DFT results

r2SCAN with spin–orbit coupling run on Zr₃Pd₄As₄ [Pm], p-type conduction (remark: The undoped crystal's own electrons and holes change the coefficient by 10 μV/K or more up to 10²⁰ per cm³ at 300 K, up to 10²¹ at 600 K and up to 10²¹ at 900 K, and the second set's often at heavier doping and lower temperature too. Those values, of which some even have their sign reversed, hang on the overlap, and on giving electrons and holes the same relaxation time. r2SCAN can close a real gap. HSE06 gives these bands no gap) finished: Seebeck coefficient at 900 K (doping 1e+18 per cm³) = 6 μV/K, Seebeck coefficient at 900 K (doping 1e+19 per cm³) = 6 μV/K, Seebeck coefficient at 900 K (doping 1e+20 per cm³) = 10 μV/K, Seebeck coefficient at 900 K (doping 1e+21 per cm³) = 37 μV/K
PET-OMat-S+D3(BJ) (machine-learned potential) run on Sr₃Mg₂Cu₂As₄ [P3̄m1] finished: lowest optical phonon at the zone centre (negative if imaginary) = 56.74 cm⁻¹
r2SCAN+U+rVV10 run on Fe₂AsI₈ [Cm] finished: volume = 38.3 Å³ per atom
DFT (r2SCAN) run on K₄Au₃I [R3̄m] finished: electron effective mass = 0.42 electron masses
hybrid DFT (HSE06) run on K8Co3O8 [C2/m] finished: sizes of the largest moments within atomic spheres (Co) = 2.72 μB, sizes of the largest moments within atomic spheres (O) = 0.34 μB
DFT (r2SCAN) run on SrNiAgSi [R3m], same cell size and shape as SrNiCuSi finished: computed band gap = 0.00 eV
r2SCAN+rVV10 run on Cs₂Rb₂ZnBi₂ [R3̄m], 300 K finished: frequency below which heat is carried (50%) = 18 cm-1, frequency below which heat is carried (90%) = 39 cm-1
r2SCAN+rVV10 run on C16H15NO5 [P21] finished: formation energy = -0.23 eV per atom
r2SCAN shifted to the HSE06 gap run on Rb₃TeF₈ [I4̄2m] finished: computed onset above band gap = 0.10 eV, onset of direct absorption at 10 per μm = 1.50 eV, direct absorption at 589 nm = 0.00 per μm, efficiency of an ideal solar cell 0.5 μm thick by direct absorption = 8.5 %
r2SCAN with HSE06 band edges run on Ba₃CaSi₂ [Ibam], Ca-site vacancy, under the most favorable growth conditions for the defect (remark: further charges may be stable) finished: formation energy with Fermi level in mid gap = 1.69 eV
r2SCAN+rVV10 run on YZrSb₂ [R3̄m] finished: plasma frequency = 4.00 eV, rms Fermi velocity = 5.36 ×10⁵ m/s, resistivity times mean free path = 17.6 ×10⁻¹⁶ Ω m², lowest plasma frequency = 3.81 eV, highest plasma frequency = 4.09 eV, resistivity times mean free path along best axis = 16.9 ×10⁻¹⁶ Ω m²
r2SCANh run on Ba₃SeO₆ [R3̄] finished: formation energy = -2.22 eV per atom
r2SCAN shifted to the HSE06 gap run on AlH₃ [Pnnm] finished: onset of direct absorption at 1 per μm = 4.78 eV, computed onset above band gap = 0.38 eV, onset of direct absorption at 10 per μm = 5.37 eV, direct absorption at 589 nm = 0.00 per μm, efficiency of an ideal solar cell 0.5 μm thick by direct absorption = 0.0 %
DFT (r2SCAN) run on CsSrNbO₄ [P2₁/m] finished: distance to the next valence band = 0.09 eV
r2SCAN+U run on FeZrF6 [P-1] finished: formation energy = -3.47 eV per atom
DFT (r2SCAN) run on LaPd₄In₆ [I4̄2m] finished: reflectance (450 nm) = 58 %, reflectance (550 nm) = 57 %, reflectance (633 nm) = 61 %, reflectance (650 nm) = 61 %
hybrid DFT (HSE06) run on MgNi2O4 [I41/amd] finished: computed band gap = 1.82 eV
r2SCAN+rVV10 run on VBi [Pmma] finished: plasma frequency = 2.63 eV, rms Fermi velocity = 3.63 ×10⁵ m/s, resistivity times mean free path = 28.2 ×10⁻¹⁶ Ω m², lowest plasma frequency = 1.61 eV, highest plasma frequency = 3.14 eV, resistivity times mean free path along best axis = 20.6 ×10⁻¹⁶ Ω m²
r2SCAN+rVV10 run on YGe (010) on PbZrO₃ (100) finished: shortest distance across = 2.37 Å, interface dipole = -0.85 eV
r2SCAN+U+rVV10 run on HfTiCl₆ [P3̄1c] finished: sizes of spin moments (with spin-orbit coupling, Ti) = 1.52 μB
r2SCAN+U+rVV10 run on NaTlWCl₆ [P3̄1c] finished: nearest neighbours (W–Cl) = 2.40 Å, nearest neighbours (Na–Cl) = 2.77 Å, nearest neighbours (Tl–Cl) = 3.13 Å
r2SCAN+rVV10 run on BaSrAsBr [R3m] finished: distance to the next valence band = 0.00 eV
hybrid DFT (HSE06) run on (O2)BiF6 [P-1] finished: computed band gap = 2.96 eV
DFT (r2SCAN) run on Ba₆Au₃N₂ [I4/mmm] finished: colour CIELAB (L*) = 61, colour CIELAB (a*) = -6, colour CIELAB (b*) = 18, colour CIELAB (C*) = 19